compound & symmetry & method & remark & result \\
\hline
Sr$_2$OSe & No. 14 & r2SCAN+rVV10 & - & conventional cell volume (Z = 4) 387.8 Å³ \\
LaTaO$_4$ & No. 13 & PBEsol & - & cell volume V (12 atoms) 162.6 Å³ \\
Ga$_2$BAs$_3$ & No. 44 & PET-MAD-S 1.6 (machine-learned potential) & - & unit cell volume 231.9 Å³; number of formula units Z 2 \\
MnFeGa$_2$ & No. 123 & HSE06 & doubtful & volume of the unit cell (4 atoms) 57.91 Å³ \\
K$_2$VBr$_4$F$_2$ & No. 139 & r2SCAN+U & - & volume of the conventional unit cell 489.2 Å³; number of atoms in the cell 18 \\
Mg$_2$LaPd$_2$ & No. 139 & PBEsol & - & cell volume V 209.5 Å³; number of atoms in the cell 10 \\
KLiAl$_2$S$_4$ & No. 82 & r2SCAN & - & conventional cell volume (16 atoms) 362.4 Å³ \\
Hf$_4$RhGa & No. 123 & HSE06 & - & volume of the conventional unit cell (Z = 1) 116.1 Å³ \\
Mn$_6$Fe$_3$Co$_2$Ge & No. 65 & PET-OMat-S (machine-learned potential) & - & volume of the unit cell (24 atoms) 281.3 Å³ \\
MnS & No. 194 & r2SCAN & - & volume of the conventional unit cell 68.12 Å³; number of atoms in the cell 4; volume per atom 17.03 Å³ \\
ZrTiN$_2$ & No. 10 & SevenNet-0 (machine-learned potential) & - & volume of the conventional unit cell 44.40 Å³; number of formula units Z 1 \\
LiTaTeO$_6$ & No. 4 & r2SCAN & - & unit cell volume (18 atoms) 203.9 Å³; volume per atom 11.33 Å³ \\
SnCu$_3$O$_4$ & No. 38 & MACE-MPA-0 (machine-learned potential) & - & cell volume 209.0 Å³; number of atoms in the cell 16 \\
MgSiO2(CO3) & P21 & r2SCAN+rVV10 & - & volume of the unit cell 830.4 Å³; number of formula units Z 10 \\
LiAgSn$_2$ & No. 164 & PBE & - & unit cell volume (Z = 1) 93.66 Å³ \\
Ta$_2$V$_3$C$_4$ & No. 12 & r2SCAN & - & unit cell volume 194.4 Å³; number of formula units Z 2 \\